Simulation summary

Within DFT (PBEsol), Ti4NbRu5 (P4/m, #83) is found to have a unit-cell volume of 144.0 Å³ and a number of atoms in the cell of 10. YCl (R-3m) was studied in r²SCAN+rVV10, where its unit-cell volume (hexagonal axes) equals 335.9 Å³, its number of formula units Z equals 6 and its volume per atom equals 27.99 Å³.